Computed values

When Ba₃V₄O₁₃ (C2/c) is calculated with r²SCAN, the total magnetic moment is 0.00 μB per formula unit. We ran r²SCAN on Ta2Nb6V (P-1) and found that its total magnetic moment is 0.00 μB per formula unit.